{"compound": "CsReH8", "space_group": "#12", "method": "DFT-r2SCAN", "volumetric mass density [g/cc]": 3.81, "formation energy ΔEcp relative to the most competing phases [meV atom⁻¹]": 38, "atomization energy per atom [eV/atom]": 2.85}
{"compound": "CeRh6Si4", "space_group": "P-6m2", "method": "DFT-PBE", "volumetric mass density [g/cc]": 8.87, "formation energy ΔEcp relative to the most competing phases [meV atom⁻¹]": -65, "atomization energy per atom [eV/atom]": 6.17, "electronic density of states at the Fermi level N(EF) [per eV per atom]": 0.45}
{"compound": "Ba6HgSn2", "space_group": "#189", "method": "DFT-PBE", "volumetric mass density [g/cc]": 5.24, "formation energy ΔEcp relative to the most competing phases [meV atom⁻¹]": 70, "atomization energy per atom [eV/atom]": 2.46, "electronic density of states at the Fermi level N(EF) [per eV per atom]": 1.25}
{"compound": "K2NiVF6", "space_group": "#225", "method": "DFT-r2SCAN", "volumetric mass density [g/cc]": 3.74, "formation energy ΔEcp relative to the most competing phases [meV atom⁻¹]": 75, "atomization energy per atom [eV/atom]": 4.49}
{"compound": "Rb6Po2S", "space_group": "#164", "method": "DFT-r2SCAN", "volumetric mass density [g/cc]": 3.57, "formation energy ΔEcp relative to the most competing phases [meV atom⁻¹]": 18, "atomization energy per atom [eV/atom]": 2.41}
{"compound": "SrFeH8", "space_group": "#11", "system": "ISPIN = 1", "method": "DFT-PBE", "volumetric mass density [g/cc]": 3.04, "atomization energy per atom [eV/atom]": 2.68}
{"compound": "Ra3Ba2Zr3O11", "space_group": "#123", "method": "DFT-PBEsol", "volumetric mass density [g/cc]": 7.42}
{"compound": "POI3", "space_group": "#5", "method": "optB86b-vdW", "volumetric mass density [g/cc]": 3.96, "formation energy ΔEcp relative to the most competing phases [meV atom⁻¹]": 152}
{"compound": "CaCoRu2Si2", "space_group": "Cmmm", "method": "DFT-r2SCAN", "volumetric mass density [g/cc]": 6.46, "formation energy ΔEcp relative to the most competing phases [meV atom⁻¹]": 177, "atomization energy per atom [eV/atom]": 5.27, "electronic density of states at the Fermi level N(EF) [per eV per atom]": 0.56}
{"compound": "antifluorite Be2C", "method": "r2SCAN+rVV10", "volumetric mass density [g/cc]": 2.48, "formation energy ΔEcp relative to the most competing phases [meV atom⁻¹]": -297, "atomization energy per atom [eV/atom]": 5.46, "expt.": "density 2.44 g/cm³ (X-ray), cohesive energy 5.12 eV per atom (cubic, atomization energy from thermochemical data at 298 K)"}
{"compound": "TiTa2", "space_group": "I4/mmm", "method": "DFT-PBE", "volumetric mass density [g/cc]": 12.66, "formation energy ΔEcp relative to the most competing phases [meV atom⁻¹]": 72, "atomization energy per atom [eV/atom]": 7.11, "electronic density of states at the Fermi level N(EF) [per eV per atom]": 2.06}
{"compound": "LuAgSn", "space_group": "#216", "method": "DFT-r2SCAN", "volumetric mass density [g/cc]": 9.21, "atomization energy per atom [eV/atom]": 4.00, "electronic density of states at the Fermi level N(EF) [per eV per atom]": 0.125}
{"compound": "LaAg2O4", "space_group": "#88", "method": "DFT-r2SCAN", "volumetric mass density [g/cc]": 7.16, "formation energy ΔEcp relative to the most competing phases [meV atom⁻¹]": -21}
{"compound": "Pt8Pb", "space_group": "I4/mmm", "method": "DFT-PBE", "volumetric mass density [g/cc]": 19.82, "formation energy ΔEcp relative to the most competing phases [meV atom⁻¹]": 58, "atomization energy per atom [eV/atom]": 5.24, "electronic density of states at the Fermi level N(EF) [per eV per atom]": 1.21}
{"compound": "Ag3Bi2O6Cl", "space_group": "#162", "method": "r2SCAN+rVV10", "volumetric mass density [g/cc]": 7.34, "formation energy ΔEcp relative to the most competing phases [meV atom⁻¹]": 115, "atomization energy per atom [eV/atom]": 3.40, "electronic density of states at the Fermi level N(EF) [per eV per atom]": 0.32}
{"compound": "CuMo2O7", "space_group": "#4", "method": "DFT-r2SCAN", "volumetric mass density [g/cc]": 5.40, "formation energy ΔEcp relative to the most competing phases [meV atom⁻¹]": 98, "atomization energy per atom [eV/atom]": 5.22}
{"compound": "Cs3SbS4", "space_group": "#217", "method": "DFT-r2SCAN", "volumetric mass density [g/cc]": 3.55, "formation energy ΔEcp relative to the most competing phases [meV atom⁻¹]": 49, "atomization energy per atom [eV/atom]": 3.12}
{"compound": "CsMgVO4", "space_group": "P63", "method": "DFT-PBE", "volumetric mass density [g/cc]": 3.31, "formation energy ΔEcp relative to the most competing phases [meV atom⁻¹]": -38, "atomization energy per atom [eV/atom]": 5.38}
{"compound": "In3TaSe2", "space_group": "#187", "method": "DFT-PBEsol", "volumetric mass density [g/cc]": 7.95, "electronic density of states at the Fermi level N(EF) [per eV per atom]": 0.34}
{"compound": "Tl2TiCl6", "space_group": "#225", "method": "DFT-r2SCAN", "volumetric mass density [g/cc]": 4.65, "formation energy ΔEcp relative to the most competing phases [meV atom⁻¹]": -73, "atomization energy per atom [eV/atom]": 3.47}
{"compound": "LaAuCd", "space_group": "#189", "method": "DFT-PBE", "volumetric mass density [g/cc]": 9.66, "formation energy ΔEcp relative to the most competing phases [meV atom⁻¹]": -37, "atomization energy per atom [eV/atom]": 3.36, "electronic density of states at the Fermi level N(EF) [per eV per atom]": 0.89}
{"compound": "ThB4", "space_group": "#127", "method": "DFT-r2SCAN", "volumetric mass density [g/cc]": 8.42, "formation energy ΔEcp relative to the most competing phases [meV atom⁻¹]": -137, "atomization energy per atom [eV/atom]": 6.79, "electronic density of states at the Fermi level N(EF) [per eV per atom]": 0.21, "expt.": "density 8.43 g/cm³ (tetragonal, theoretical density), cohesive energy 6.38 eV per atom (tetragonal, atomization energy from thermochemical data at 298 K)"}
{"compound": "K2NaAlBi2", "space_group": "#72", "method": "r2SCAN+rVV10", "volumetric mass density [g/cc]": 4.50, "formation energy ΔEcp relative to the most competing phases [meV atom⁻¹]": -50, "atomization energy per atom [eV/atom]": 2.46}
{"compound": "V2SiO5", "space_group": "Fddd", "method": "r2SCAN+U", "volumetric mass density [g/cc]": 3.88, "formation energy ΔEcp relative to the most competing phases [meV atom⁻¹]": -12}
{"compound": "AuCl", "space_group": "#72", "method": "r2SCAN+rVV10", "volumetric mass density [g/cc]": 7.92, "formation energy ΔEcp relative to the most competing phases [meV atom⁻¹]": 38, "atomization energy per atom [eV/atom]": 2.84, "expt.": "AuCl (I41/amd): cohesive energy 526 kJ/mol (heats of formation); AuCl (tetragonal, I41/amd): density 7.81 g/cm³"}
{"compound": "CoNiBeSi", "space_group": "#216", "method": "DFT-r2SCAN", "volumetric mass density [g/cc]": 6.61, "formation energy ΔEcp relative to the most competing phases [meV atom⁻¹]": 8, "atomization energy per atom [eV/atom]": 4.96, "electronic density of states at the Fermi level N(EF) [per eV per atom]": 0.21}
{"compound": "LaZn3P3", "space_group": "#194", "method": "DFT-r2SCAN", "volumetric mass density [g/cc]": 4.96, "formation energy ΔEcp relative to the most competing phases [meV atom⁻¹]": 7, "atomization energy per atom [eV/atom]": 3.40}
{"compound": "Na2OsSbO6", "space_group": "P21/c", "method": "DFT-r2SCAN", "volumetric mass density [g/cc]": 6.82, "formation energy ΔEcp relative to the most competing phases [meV atom⁻¹]": 39, "atomization energy per atom [eV/atom]": 4.56}
{"compound": "chalcopyrite CuBSe2", "method": "r2SCAN+rVV10", "volumetric mass density [g/cc]": 5.77, "formation energy ΔEcp relative to the most competing phases [meV atom⁻¹]": 33, "atomization energy per atom [eV/atom]": 4.15}
{"compound": "TaMo3", "space_group": "#123", "method": "DFT-PBEsol", "volumetric mass density [g/cc]": 12.29, "⟨dNN⟩ [angstrom]": 2.730, "lattice constant a [angstrom]": 3.161, "c-axis length [angstrom]": 6.338, "mean bond length between the Ta site and its 8 nearest neighbours [angstrom]": 2.761}
{"compound": "Hg2TeS", "space_group": "#115", "method": "DFT-PBEsol", "volumetric mass density [g/cc]": 7.790, "⟨dNN⟩ [angstrom]": 2.642, "average nearest-neighbor distance around Te (CN = 4) [angstrom]": 2.789, "average nearest-neighbor distance around S (CN = 4) [angstrom]": 2.594}
{"compound": "ZrFeP", "space_group": "Pnma", "system": "no spin", "method": "DFT-r2SCAN", "volumetric mass density [g/cc]": 7.14, "atomization energy per atom [eV/atom]": 5.54, "electronic density of states at the Fermi level N(EF) [per eV per atom]": 0.734}